MnRhBi₃ [Cmmm]; optB86b-vdW (remark: other calculations of this phase find no net moment); net magnetic moment: 4.04 μB per formula unit
Ta₄CoFe₃ [P4/mmm]; DFT-HSE06 (remark: another spin order may be lower); net magnetic moment: 4.92 μB per formula unit
ScGa₃O₆ [R3]; DFT-r2SCAN; net magnetic moment: 0.00 μB per formula unit
Ti₅Mn₄Fe [P4/mmm]; DFT-PBEsol; net magnetic moment: 2.26 μB per formula unit
RbOs₂O₆ β-pyrochlore; B3LYP (remark: in its own antiferromagnetic order); net magnetic moment: 0.00 μB per formula unit
Ba₇NiW₈O₃₂ [P1]; B3LYP (remark: the magnetic order is undecided); net magnetic moment: 2.00 μB per formula unit
CoIr₄Al₅ [P4/mmm]; DFT-r2SCAN; net magnetic moment: 0.00 μB per formula unit
Zr₂Ga [I4/mcm]; r²SCAN-L; net magnetic moment: 0.00 μB per formula unit
FePtNiGa [F4̄3m]; DFT-r2SCAN (remark: another spin order may be lower); net magnetic moment: 3.53 μB per formula unit
Na2Cu2PoO6 [C2/m]; DFT-r2SCAN; net magnetic moment: 0.00 μB per formula unit
LaSn₂O₃I [Pmma]; r²SCAN+rVV10; net magnetic moment: 0.00 μB per formula unit
In₇Si [Pm]; DFT-r2SCAN; net magnetic moment: 0.00 μB per formula unit
Ti₃V₂Ge₃ [P6₃/mcm]; DFT-r2SCAN; net magnetic moment: 0.00 μB per formula unit
Sr₃Cr₂O₈ [R3̄m]; DFT-PBEsol; net magnetic moment: 2.00 μB per formula unit
NaCaF3 [R3c]; r²SCAN+rVV10; net magnetic moment: 0.00 μB per formula unit
MnNbTe₅ [P2₁/m]; r²SCAN+rVV10; net magnetic moment: 3.89 μB per formula unit